DFT results

At the DFT-r2SCAN level, B2Ir3Sm (space group P6/mmm, No. 191) shows an elastic modulus c11 of 474 GPa, an elastic modulus c12 of 127 GPa, an elastic modulus c13 of 211 GPa, an elastic modulus c33 of 303 GPa and an elastic modulus c44 of 135 GPa. At the DFT-r2SCAN level, Al2Ge4Sr3 (space group C2/m, No. 12) shows an elastic modulus c11 of 74.1 GPa, an elastic modulus c12 of 43.7 GPa, an elastic modulus c13 of 23.1 GPa, an elastic modulus c22 of 121 GPa, an elastic modulus c23 of 12.0 GPa and an elastic modulus c33 of 117 GPa. At the DFT-r2SCAN level, C2CoMnSc (space group I-4m2, No. 119) shows an elastic modulus c11 of 380 GPa, an elastic modulus c12 of 123 GPa, an elastic modulus c13 of 82.7 GPa, an elastic modulus c33 of 224 GPa, an elastic modulus c44 of 54.4 GPa and an elastic modulus c66 of 194 GPa. According to DFT-r2SCAN, Mg16Al13 (space group Cm) has an elastic modulus c11 of 104 GPa, an elastic modulus c12 of 30.8 GPa, an elastic modulus c13 of 29.2 GPa, an elastic modulus c22 of 90.7 GPa, an elastic modulus c23 of 46.8 GPa and an elastic modulus c33 of 85.3 GPa. At the DFT-r2SCAN level, MgAl4O7 (space group C2/c) shows an elastic modulus c46 of 19.9 GPa. According to DFT-r2SCAN, AsFeP (space group P2_1/c, No. 14) has an elastic modulus c46 of -0.3 GPa. According to DFT-r2SCAN, Mg3N6Ti2V (space group P-1, No. 2) has an elastic modulus c45 of 0.6 GPa, an elastic modulus c46 of -1.4 GPa and an elastic modulus c56 of 13.6 GPa. According to DFT-r2SCAN, TaMoAs4 (space group Cm) has an elastic modulus c11 of 316 GPa, an elastic modulus c12 of 64.5 GPa, an elastic modulus c13 of 86.9 GPa, an elastic modulus c22 of 204 GPa, an elastic modulus c23 of 117 GPa and an elastic modulus c33 of 255 GPa. At the DFT-r2SCAN level, F5GaSr (space group C2/c, No. 15) shows an elastic modulus c44 of 39.2 GPa, an elastic modulus c55 of 49.1 GPa, an elastic modulus c66 of 17.5 GPa, an elastic modulus c15 of 52.6 GPa, an elastic modulus c25 of -18.4 GPa and an elastic modulus c35 of -21.5 GPa. At the DFT-r2SCAN level, In3Ir2 (space group P-3m1, No. 164) shows an elastic modulus c11 of 218 GPa, an elastic modulus c12 of 119 GPa, an elastic modulus c13 of 101 GPa, an elastic modulus c33 of 273 GPa, an elastic modulus c44 of 49.3 GPa and an elastic modulus c14 of -5.6 GPa. According to DFT-r2SCAN, Ti4VIn3 (space group P4/mmm) has an elastic modulus c11 of 165 GPa, an elastic modulus c12 of 81.2 GPa, an elastic modulus c13 of 92.2 GPa, an elastic modulus c33 of 130 GPa, an elastic modulus c44 of 86.8 GPa and an elastic modulus c66 of 61.9 GPa. At the r²SCAN+rVV10 level, In3S4 (space group R-3m) shows an elastic modulus c11 of 111 GPa, an elastic modulus c12 of 46.0 GPa, an elastic modulus c13 of 21.9 GPa, an elastic modulus c33 of 46.9 GPa, an elastic modulus c44 of 13.2 GPa and an elastic modulus c14 of 0.6 GPa.